DFT results

r2SCAN+U predicts that CaCuMgF₆ (C2/c, no. 15) has a cell volume V (36 atoms) of 456.1 Å³ and a volume per atom of 12.67 Å³.

r²SCAN gives RbYTlInI6 (R3) a unit-cell volume (hexagonal axes) of 1455 Å³ and a number of atoms in the cell of 30.

r²SCAN gives LiNbIrGa (F-43m, no. 216) a unit cell volume of 230.1 Å³ and a number of atoms in the cell of 16.

HSE03 gives MnP-type NiSi a unit-cell volume (8 atoms) of 94.67 Å³.